First-principles data

[r2SCAN+rVV10] C4H10CaN8O6 [P-1]: stiffness matrix element C24 = -8.4 GPa, stiffness matrix element C25 = 0.5 GPa, stiffness matrix element C26 = -23.8 GPa, stiffness matrix element C34 = -20.5 GPa, stiffness matrix element C35 = -7.6 GPa, stiffness matrix element C36 = -4.7 GPa
[r2SCAN meta-GGA] Au2PtPdSr8 [P2/m]: stiffness matrix element C46 = -1.5 GPa
[r2SCAN+rVV10] HgBa2S3 [Pnma]: stiffness matrix element C11 = 72.2 GPa, stiffness matrix element C12 = 34.5 GPa, stiffness matrix element C13 = 32.5 GPa, stiffness matrix element C22 = 86.5 GPa, stiffness matrix element C23 = 26.3 GPa, stiffness matrix element C33 = 77.8 GPa
[r2SCAN meta-GGA] Na3SbO4 [P2/c]: stiffness matrix element C44 = 57.2 GPa, stiffness matrix element C55 = 58.0 GPa, stiffness matrix element C66 = 38.7 GPa, stiffness matrix element C15 = 11.6 GPa, stiffness matrix element C25 = -13.8 GPa, stiffness matrix element C35 = -9.7 GPa